Simulation summary

Q: What does r²SCAN give for hexagonal RhSnY (P-62m)?
A: The optical reflectivity R at 450 nm is 48 %, the optical reflectivity R at 550 nm is 48 %, the optical reflectivity R at 633 nm is 46 % and the optical reflectivity R at 650 nm is 45 %.

Q: What does r²SCAN give for hexagonal manganese monogermanide (MnGe) (P6_3/mmc) (no spin)?
A: The mean atomic volume is 13.2 Å³ per atom.

Task: estimate the r2SCAN+rVV10 result for orthorhombic BaGa2Se4 (Cccm) (at 600 K).
Answer: median v_g (heat carriers, highest-κ direction) 1.4 km s⁻¹ and median relaxation time of heat-carrying phonons along the highest-κ direction 5.9 ps

Task: estimate the r²SCAN result for tetragonal AgIr2Y3 (P4/mmm).
Answer: L* (CIELAB colour) 75, CIE 1976 a* coordinate 6, CIE 1976 b* coordinate 16 and CIE 1976 a,b chroma 17

Task: estimate the r2SCAN+U result for rhombohedral MnNi2O6Sn (R3).
Answer: calculated E_g 1.43 eV

Q: What does r²SCAN give for rhombohedral MoO6Te (R-3)?
A: The modulus of elasticity in shear is 104 GPa, the Young's modulus is 216 GPa, the transverse contraction ratio is 0.04, the D_calc is 5.49 g/cm^3, the bulk modulus B is 67.6 GPa and the universal elastic anisotropy index is 2.3.

Task: estimate the r²SCAN result for tetragonal Cu3Ge4La2Pd (P-4m2).
Answer: real relative permittivity (n² − k²) at 633 nm 0.53 and ε_2 at 633 nm 17

Task: estimate the r2SCAN with spin–orbit coupling result for VFePdPt (I-4m2).
Answer: magnetocrystalline anisotropy constant -6.38 MJ/m³, magnetocrystalline anisotropy energy -1.1 meV per magnetic atom and spin magnetization 0.25 T